| Formula | Symmetry | System | Theory | Remark | Result |
|---|---|---|---|---|---|
| YAgF4 | P4/mmm, No. 123 | - | r2SCAN | - | ΔE_f -3.34 eV atom⁻¹ |
| RhPdSn6 | C2/m, No. 12 | - | r2SCAN | - | main component V_zz of the EFG tensor at Rh 3.93 ×10²¹ V/m²; EFG asymmetry parameter η at the Rh site 0.09; main component V_zz of the EFG tensor at Pd 3.20 ×10²¹ V/m²; EFG asymmetry parameter η at the Pd site 0.00; size of the Pd NMR quadrupolar coupling C_Q 51.1 MHz; highest ν_NQR(Pd) 15.3 MHz |
| zinc-blende SiGe | F-43m | Ga on Si's site next to interstitial F, an ordered alloy | HSE06 | Ga_Si–F_i(0) can rearrange into a lower defect; Ga_Si–F_i can rearrange into a lower defect; shallow levels aren't counted | highest thermodynamically stable charge state 0 e |
| Sr4PdGa | C2/c | - | r2SCAN | - | size of the Ga NMR quadrupolar coupling C_Q 24.4 MHz; highest ν_NQR(Ga) 12.2 MHz |
| Sc3Fe2Si4 | C2/m, No. 12 | - | r2SCAN | - | single-crystal elastic constant C44 75.2 GPa; single-crystal elastic constant C55 72.1 GPa; single-crystal elastic constant C66 98.0 GPa; single-crystal elastic constant C15 2.1 GPa; single-crystal elastic constant C25 1.6 GPa; single-crystal elastic constant C35 -23.9 GPa |
| Zr5N4 | I4/m, No. 87 | - | r2SCAN | - | magnetic moment per atom 0.00 μB/atom |
| ordered Mg0.5Zn0.5Se | P3m1, No. 156 | free carriers (electrons) | HSE06 with spin–orbit coupling | - | thermoelectric power (TEP) at 900 K with doping of 1e+18 per cubic centimetre -392 μV K⁻¹; thermoelectric power (TEP) at 900 K with doping of 1e+19 per cubic centimetre -207 μV K⁻¹; thermoelectric power (TEP) at 900 K with doping of 1e+20 per cubic centimetre -109 μV K⁻¹ |
| CdPdF6 | R-3, No. 148 | point defect Pd_{i}, in the growth environment that most promotes this defect | r2SCAN with HSE06 band edges | further charges may be stable | E_form at the VBM (q = +1) -0.52 eV |
| SrCaCoF7 | Pnma, No. 62 | - | r2SCAN+U | - | RMS atomic displacement (Sr, a axis, 298 K) 0.119 Å; b-axis RMS displacement of Sr at 298 K 0.086 Å; root-mean-square displacement of strontium along the c axis at 298 K 0.093 Å; RMS atomic displacement (Ca, a axis, 298 K) 0.097 Å; b-axis RMS displacement of Ca at 298 K 0.093 Å; root-mean-square displacement of calcium along the c axis at 298 K 0.085 Å |
| MnRh4Al3 | I4/mmm | - | r2SCAN | - | mean imaginary dielectric constant ε₂ due to interband transitions at wavelengths of 800 to 2500 nm 24 |
| Zr6AlGaP | P-6, No. 174 | - | r2SCAN+D3(BJ) | - | ΔE_f -0.75 eV atom⁻¹ |
| orthorhombic PbBr2 (001) on a cubic GaAs (111)A substrate, lattice match 2 | - | - | r2SCAN+rVV10 with HSE06 band edges | - | valence band offset of PbBr2 with respect to GaAs -2.00 eV; conduction band offset of PbBr2 with respect to GaAs 0.212 eV |
| NbW6Mo | P4/mmm | - | SevenNet-l3i5 (machine-learned potential) | - | ΔE_f -0.02 eV atom⁻¹ |
| Mg3Al2Sb4 | P-3m1, No. 164 | - | HSE06 | - | ΔE_f -0.21 eV atom⁻¹ |
| Cd3ZnS3Te | Pm | -1% biaxial strain in the (010) plane | r2SCAN | - | lowest zone-centre optic mode frequency (negative when imaginary) 40.65 cm⁻¹ |
| LaOSe | Cmce, No. 64 | calculated at 600 K | r2SCAN | - | percentage ratio of third-order to harmonic forces under classical thermal sampling 24; four-phonon percentage of the total scattering rate of heat-carrying phonons 15; coherences' conductivity κ_C as a percentage of total lattice thermal conductivity 20 |
| Li10Mg4O9 | P42/nmc, No. 137 | - | r2SCAN | - | m* of holes parallel to the (001) plane 7.6 m_e; hole eff. mass (c direction) 6.0 m_e |
| h-BN | P63/mmc | N vacancy | HSE06 | shallow levels aren't counted | highest thermodynamically stable charge state 1 e; lowest charge at which the defect is stable -1 e |
| CsNaSn2O3 | C2, No. 5 | - | PBEsol | - | electron effective mass 0.70 m_e |
| EuMnSbF | P4/nmm, No. 129 | - | r2SCAN | - | per-atom electron population of the occupied Eu(5d) states 1.1; mean energy of the filled europium 5d states measured from the valence band edge -5.25 eV; per-atom electron population of the occupied Eu(4f) states 6.9; mean energy of the filled europium 4f states measured from the valence band edge -0.12 eV; per-atom electron population of the occupied Mn(3d) states 5.5; mean energy of the filled manganese 3d states measured from the valence band edge -3.73 eV |
| V5GaSi2 | I4/mcm, No. 140 | - | r2SCAN | - | plasma energy ħω_p 1.85 eV; r.m.s. Fermi speed 1.55 ×10⁵ m/s; ρ_0λ product 24.2 ×10⁻¹⁶ Ω m²; lowest free-carrier plasma energy 1.71 eV; maximum plasma frequency 1.92 eV; product of resistivity and electron mean free path along the most favourable axis 23.6 ×10⁻¹⁶ Ω m² |
| Sc4Au3In | R-3m, No. 166 | under 4.5 GPa pressure | r2SCAN | - | lowest zone-centre optic mode frequency (negative when imaginary) 26.10 cm⁻¹ |
| perovskite strontium hafnium sulfide | Pnma, No. 62 | - | r2SCAN | - | high-frequency dielectric constant 6.39; vibrational part of the static dielectric constant 14.4; index of refraction (n) 2.53; Δn 0.238; sub-bandgap reflectance 0.188; electronic contribution to the polarizability 17.5 Å³ per formula unit |
| GaAlS3 | Cc | holes | r2SCAN with spin–orbit coupling | - | thermoelectric power (TEP) at 600 K with doping of 1e+18 per cubic centimetre 726 μV K⁻¹; thermoelectric power (TEP) at 600 K with doping of 1e+19 per cubic centimetre 528 μV K⁻¹; thermoelectric power (TEP) at 600 K with doping of 1e+20 per cubic centimetre 331 μV K⁻¹; thermoelectric power (TEP) at 600 K with doping of 1e+21 per cubic centimetre 142 μV K⁻¹ |
| EuYbH2Br2 | P4mm, No. 99 | - | r2SCAN | - | shortest Yb–H bond length 2.33 Å; shortest Eu–H bond length 2.41 Å; shortest Yb–Br bond length 3.06 Å; shortest Eu–Br bond length 3.09 Å |
| K2MnF5·H2O | P21/m | - | HSE06 | - | largest sphere-integrated Mn moment magnitude 3.28 Bohr magnetons |
| SnV2Br6 | C2/m, No. 12 | - | r2SCAN+U+rVV10 | - | V/N 28.7 Å³/atom |
| TiBi4 | Ibam | - | r2SCAN+rVV10 | - | Ti 3d projected DOS at the Fermi level (states/eV per Ti atom) 0.97; Bi 6s projected DOS at the Fermi level (states/eV per Bi atom) 0.036; Bi 6p projected DOS at the Fermi level (states/eV per Bi atom) 0.41 |
| Ru5Rh | - | (100) thin film, ~12 Å thick ({10-11} of the parent hexagonal lattice), outermost Ru replaced by Ag | HISS | - | density of states within about 0.2 eV of the Fermi energy 0.758 states/eV per atom |
| As16Te3 | R-3m, No. 166 | - | r2SCAN+rVV10 | - | imaginary part of the dielectric constant due to interband transitions at 0.5 eV 47; imaginary part of the dielectric constant due to interband transitions at 0.75 eV 40; imaginary part of the dielectric constant due to interband transitions at 1 eV 36; imaginary part of the dielectric constant due to interband transitions at 1.25 eV 44; imaginary part of the dielectric constant due to interband transitions at 1.5 eV 32; imaginary part of the dielectric constant due to interband transitions at 2 eV 34 |
| BiIn4Te3 | I4/mmm, No. 139 | point defect S_{i} | r2SCAN+rVV10 | - | relaxation volume of one S interstitial 40.0 Å3; difference in total cell magnetic moment (with minus without one interstitial S atom) 0.00 Bohr magnetons |
| CsFeMo2O8 | P-3 | - | r2SCAN with spin–orbit coupling | - | magnetic anisotropy constant K -0.17 MJ/m³; E_MCA -0.23 meV per magnetic atom |